Simulation summary

Crystal & Space group & System & Method & Remark & Result \\
\hline
CrSbF$_6$ & R-3, no. 148 & shear strain of +4.5% between the [1-100] and [0001] directions & PET-OMat-S (machine-learned potential) & - & lowest ω$_{opt}$(Γ) (< 0 if imaginary) 33.81 cm^-1 \\
TiPd$_7$ intermetallic & Fm-3m, no. 225 & - & PET-OMat-S (machine-learned potential) & - & average volume per atom 15.2 Å3/atom \\
YW$_5$ intermetallic & P2/m, no. 10 & - & GAM & - & computed electronic band gap 0.00 eV \\
rhodium thorium bromide (RhTh$_2$Br$_2$) & R-3m, no. 166 & (0001) facet & r2SCAN+rVV10 & - & WF 4.30 eV \\
YRh$_5$Sn$_2$ intermetallic & Immm, no. 71 & - & DFT-r2SCAN & elastically unstable & ρ 9.64 g/cm^3 \\
LaRhIn2 & Cmcm & - & DFT-r2SCAN & - & shear modulus G 28.1 GPa; elastic modulus (E) 75.6 GPa; Poisson's ratio 0.34; ρ 8.42 g/cm^3; K 80.8 GPa; universal anisotropy 2.6 \\
rhombohedral LaCuO$_3$ (10-14) on a rhombohedral antimony telluride (0001) substrate & - & - & r2SCAN+rVV10 & - & minimum interfacial distance 1.99 Å; dipole-induced potential shift at the interface 1.26 eV \\
SrZnSn(PO4)2 & P-1 & - & DFT-r2SCAN & - & maximum polar-mode LO frequency ω$_{LO}$ 1174 cm^-1 \\
HfPdPb intermetallic & F-43m, no. 216 & - & RPA@r2SCAN & - & ΔE$_f$ -0.51 eV/atom \\
WPd$_3$ intermetallic & I4/mmm, no. 139 & - & r2SCAN+SOC & - & density of electronic states g(E) within roughly 0.2 eV on either side of the Fermi level 0.609 states/eV per atom; Fermi velocity averaged over the Fermi surface 4.006 10⁵ m/s \\
MgPuN2 & C2/m & - & DFT-r2SCAN & - & Pu spin moment magnitude (with SOC) 3.39 μB \\
Zr3Ru2Pt & P4/mmm & 99Ru Mössbauer spectrum & DFT-r2SCAN & - & Ru IS vs. Ru metal -0.02 mm/s; quadrupole coupling eQV_zz at the Ru site 0.15 mm/s; EFG tensor eigenvalue V$_{zz}$ for Ru 1.97 ×10²¹ V/m²; Ru quadrupolar asymmetry parameter η$_Q$ 0.00 \\
barium strontium manganese oxide (Ba$_2$SrMn$_2$O$_8$) & R-3m, no. 166 & - & DFT-HSE06 & without LO-TO splitting & highest-frequency Γ mode without LO–TO splitting 895 cm^-1 \\
La3Nd2Ge3 & P63/mcm & - & DFT-r2SCAN & 4f moments left out & net magnetization 0.32 μB/atom \\
Al$_2$BeGeN$_4$ & I-4, no. 82 & - & G0W0@r2SCAN (with r2SCAN's spin-orbit coupling added) & - & computed lowest direct energy gap at the G0W0 level including spin–orbit interaction 5.16 eV; computed offset of the smallest direct gap above the band gap in G0W0 with SOC 0.00 eV \\
Mg2InPN4 & Pmn21 & Li on Mg's site & r2SCAN with HSE06 band edges & further charges may be stable & unpaired electron count at charge 0 1; unpaired electron count at charge -1 0.00 \\